| crystal | space group | functional | mean density of states in a window of roughly ±0.2 eV centred on EF [states/eV per atom] | mean Fermi speed [10⁵ m/s] | modulus of rigidity (Hill average) [GPa] | isotropic Young's modulus in the Voigt–Reuss–Hill (VRH) scheme [GPa] | c11 [GPa] | c12 [GPa] |
|---|---|---|---|---|---|---|---|---|
| ZrVN | P3m1 | PBEsol | 0.598 | 2.047 | 83.57 | 219.8 | 360.9 | 109.5 |